r2SCAN meta-GGA run on LaCu5Si (space group P-62m) finished: mass per unit volume = 7.21 g/cm^3, decomposition energy ΔEd (compound minus competing phases) = 102 meV per atom, cohesive energy Ec = 4.20 eV atom⁻¹, density of states at the Fermi level = 0.42 per eV per atom
rVV10 run on C26H12F6P2S4 (space group P-1) finished: mass per unit volume = 1.789 g/cm^3, nearest-neighbor distance averaged over all atoms = 1.288 Å, a = 6.283 Å, unit-cell edge length b = 8.347 Å, unit-cell parameter c = 22.84 Å, mean distance d_avg of the 2 nearest atoms from the P site = 1.764 Å
r2SCAN meta-GGA run on CoIn8 (space group P4/nbm) finished: mass per unit volume = 7.24 g/cm^3, cohesive energy Ec = 2.60 eV atom⁻¹, density of states at the Fermi level = 0.49 per eV per atom
r2SCAN meta-GGA run on Be3AsN (space group R3c) finished: mass per unit volume = 4.04 g/cm^3, decomposition energy ΔEd (compound minus competing phases) = 430 meV per atom, cohesive energy Ec = 4.08 eV atom⁻¹
r2SCAN+U run on YCo4Au3O12 (space group Im-3) finished: mass per unit volume = 9.39 g/cm^3, formation energy per atom including spin-orbit coupling = -1.212 eV atom⁻¹
r2SCAN meta-GGA run on YPd2In2 (space group P2_1/m) finished: mass per unit volume = 8.28 g/cm^3, decomposition energy ΔEd (compound minus competing phases) = 33 meV per atom, cohesive energy Ec = 4.17 eV atom⁻¹, density of states at the Fermi level = 0.36 per eV per atom
r2SCAN meta-GGA run on Sc2TiCN2 (space group P-3m1) finished: mass per unit volume = 4.44 g/cm^3, cohesive energy Ec = 6.50 eV atom⁻¹, density of states at the Fermi level = 0.29 per eV per atom
a learned potential run on amorphous Si51Ta32Al17 oxynitride with 35% N finished: ρ_mass = 4.567 g/cm^3, number density n = 73.276 atoms/nm³, coordination number averaged over all cations = 4.380